{"compound": "monoclinic S₃Zr₂", "space_group": "C2/m", "system": "(101̄)-oriented surface", "method": "the study of adsorption in HSE06+D4 (starting from r2SCAN's structures)", "adsorption energy of H by HSE06+D4 [eV]": 0.40}
{"compound": "orthorhombic IrNiSi", "space_group": "Pnma", "system": "(210)-oriented surface", "method": "the study of adsorption in HSE06+D4 (starting from r2SCAN's structures)", "adsorption energy of H by HSE06+D4 [eV]": -0.873}
{"compound": "trigonal InS₃Si", "space_group": "P3̄1m", "system": "(0001)-oriented surface", "method": "the study of adsorption in HSE06+D4 (starting from r2SCAN's structures)", "adsorption energy of H by HSE06+D4 [eV]": 1.33}
{"compound": "PrLuO3", "space_group": "Pnma", "system": "(100) surface", "method": "the study of adsorption in HSE06+D4 (starting from r2SCAN's structures)", "remark": "at this coverage", "adsorption energy of H by HSE06+D4 [eV]": 0.395}
{"compound": "InZr4S8", "space_group": "R-3m", "system": "(0001) surface", "method": "the study of adsorption in HSE06+D4 (starting from r2SCAN's structures)", "adsorption energy of H by HSE06+D4 [eV]": 0.92}
{"compound": "trigonal La₃P₂Se", "space_group": "P3̄m1", "system": "(101̄2)-oriented surface", "method": "the study of adsorption in HSE06+D4 (starting from r2SCAN's structures)", "adsorption energy of H by HSE06+D4 [eV]": 0.24}